Calculated properties

## cobalt titanium sulfide (Co3TiS5) (C2/m)
r2SCAN+rVV10 results
conventional cell volume (Z = 16): 2202 Å³

## calcium vanadium oxide (Ca3V2O8) (P2_1/c)
DFT (PBEsol) results
volume of the conventional unit cell: 448.0 Å³
number of formula units Z: 2

## calcite CCaO3
DFT (PBEsol) results
cell volume (hexagonal axes, 30 atoms): 364.6 Å³

## intermetallic LuAgSn (P-62m)
r2SCAN meta-GGA results
cell volume: 202.7 Å³
number of formula units Z: 3

## Hf5Zn (Cmmm)
PET-OMat-S (machine-learned potential) results
unit-cell volume: 251.5 Å³
number of atoms in the cell: 12

## indium aluminum phosphide (In4AlP5) (Imm2)
PET-MAD-S 1.6 (machine-learned potential) results
cell volume V: 491.5 Å³
number of formula units Z: 2
volume per atom: 24.58 Å³

## CsRbPa2Se6 (Amm2)
r2SCAN meta-GGA results
volume of the unit cell: 666.8 Å³
number of formula units Z: 2

## nickel indium antimonide (Ni4InSb) (Cmcm)
r2SCAN meta-GGA results
unit cell volume: 336.7 Å³
number of atoms in the cell: 24

## YGe2TaO8 (I-4m2)
MACE-MPA-0 (machine-learned potential) results
cell volume: 295.1 Å³
number of atoms in the cell: 24

## titanium nickel germanide (TiNi5Ge) (P4/mmm)
r2SCAN meta-GGA results
unit-cell volume (Z = 1): 84.98 Å³

## hafnium sulfide (HfS) (Fm-3m)
r2SCAN meta-GGA results
unit cell volume: 136.5 Å³
number of formula units Z: 4

## La2Al3Si (Pmm2)
r2SCAN meta-GGA results
cell volume V (Z = 1): 146.3 Å³
volume per atom: 24.38 Å³

## In4SbSe3 (I4/mmm)
r2SCAN meta-GGA results
cell volume: 413.3 Å³
number of formula units Z: 2

## intermetallic NdNi9In2 (P4/mbm)
r2SCAN meta-GGA results
cell volume V: 327.1 Å³
number of formula units Z: 2

## Lu4Zn5Ge6 (Cmc21)
r2SCAN meta-GGA results
cell volume V (Z = 4): 1138 Å³

## BaMg2PtAu (I4mm)
rVV10 results
unit-cell volume: 247.1 Å³
number of atoms in the cell: 10